First-principles data

According to HSE, Cs2Ag2ThSe4 (C2/m, monoclinic) has a computed band-gap energy of 1.93 eV.